{"formula": "BaMoAsO6", "sg": "P312, No. 149", "xc": "PBEsol", "total magnetic moment [μB/formula unit]": 0.13}
{"formula": "W2Mo", "sg": "Fmmm", "xc": "r2SCAN", "magnetic moment per formula unit [μB]": 0.00}
{"formula": "TiNb2Ni4Pt3", "sg": "Cm, No. 8", "xc": "PBE", "magnetic moment [μB/formula unit]": 0.00}
{"formula": "Na3AsS4", "sg": "P-421c", "xc": "r2SCAN", "magnetic moment [μB per formula unit]": 0.00}
{"formula": "MoBe4", "sg": "I4/mmm, No. 139", "xc": "r2SCAN", "net magnetic moment [μB per formula unit]": 0.00}
{"formula": "Sr2EuPaO6", "sg": "C2/m, No. 12", "xc": "r2SCAN", "net magnetic moment per f.u. [Bohr magnetons]": 6.0}
{"formula": "FeAg3", "sg": "Pm-3m, No. 221", "xc": "PBEsol", "remark": "not the ground state", "total magnetic moment per formula unit [μB]": 2.95}
{"formula": "PdAg7", "sg": "Fm-3m, No. 225", "xc": "r2SCAN", "total magnetic moment [μB/formula unit]": 0.00}
{"formula": "NiAs-type chromium antimonide", "sg": "P63/mmc, No. 194", "xc": "LDA", "remark": "other calculations of this phase find no net moment", "magnetic moment per formula unit [μB]": 2.51}
{"formula": "CuGaO2", "sg": "Pm", "xc": "HSE06", "net magnetic moment [μB per formula unit]": 0.01}
{"formula": "LiYS2", "sg": "Pnma", "xc": "r2SCAN", "total spin moment per formula unit [μB]": 0.00}
{"formula": "β′-TaRu", "xc": "PBE", "total magnetic moment [μB per formula unit]": 0.00}
{"formula": "Al2SnS4", "sg": "I422, No. 97", "xc": "r2SCAN", "magnetic moment [μB per formula unit]": 0.00}
{"formula": "ScZrRu2", "sg": "Fm-3m, No. 225", "xc": "r2SCAN", "magnetic moment per formula unit [μB]": 0.00}
{"formula": "Y2PbO", "sg": "I-42d, No. 122", "xc": "r2SCAN", "magnetic moment [μB/formula unit]": 0.00}
{"formula": "La4PoTe5", "sg": "Pmc21, No. 26", "xc": "r²SCAN+rVV10", "net moment [μB/formula unit]": 0.00}
{"formula": "TcNiSi2", "sg": "P21, No. 4", "xc": "r2SCAN", "net magnetic moment [μB per formula unit]": 0.00}
{"formula": "Fe3Ni5Zn2", "sg": "P4/mmm", "xc": "PBE", "remark": "another spin order may be lower", "net magnetisation [μB per formula unit]": 10.13}
{"formula": "Ru2NbVO8", "sg": "Immm, No. 71", "xc": "r2SCAN", "remark": "another spin order may be lower", "total spin moment [μB/formula unit]": 3.94}
{"formula": "KAlVO4", "sg": "Cm, No. 8", "xc": "PBE+U", "net magnetic moment per f.u. [Bohr magnetons]": 0.00}
{"formula": "W3TiC4", "sg": "P-6m2", "xc": "WC", "net moment [μB/formula unit]": 0.44}
{"formula": "Cr2PtAu5", "sg": "I4/mmm, No. 139", "xc": "r²SCAN+rVV10", "remark": "another spin order may be lower", "total magnetic moment per formula unit [μB]": 8.97}
{"formula": "ZrSnO4", "sg": "Cmmm, No. 65", "xc": "r2SCAN", "net magnetic moment [μB/formula unit]": 0.00}
{"formula": "Ba3FeTa2O9", "sg": "C2/m, No. 12", "xc": "r2SCAN", "remark": "other calculations of this phase find no net moment", "total spin moment [μB per formula unit]": 4.00}
{"formula": "La3Pt2Au3Bi", "sg": "P-62m, No. 189", "xc": "PBEsol", "magnetic moment [μB/formula unit]": 0.00}
{"formula": "α-ThSi2-type calcium disilicide", "xc": "r2SCAN", "magnetic moment [μB/formula unit]": 0.00}
{"formula": "Li2AuBi", "sg": "Cmcm, No. 63", "xc": "PBE", "total magnetic moment per formula unit [μB]": 0.00}
{"formula": "Mg5Al6O14", "sg": "P1, No. 1", "xc": "r2SCAN", "total magnetic moment [μB/formula unit]": 0.00}
{"formula": "hexagonal strontium nickelate", "sg": "P63/mmc, No. 194", "xc": "PBEsol", "magnetic moment per formula unit [μB]": 0.00}
{"formula": "RbLiIrF6", "sg": "P312, No. 149", "xc": "r2SCAN", "remark": "another spin order may be lower", "net magnetic moment [μB/formula unit]": 1.00}
{"formula": "GaTh2Hf3N3", "sg": "Cmcm, No. 63", "xc": "r2SCAN", "magnetic moment [μB per formula unit]": 0.00}
{"formula": "SnTeO4F2", "sg": "P2/c", "xc": "r²SCAN+rVV10", "magnetic moment [μB per formula unit]": 0.00}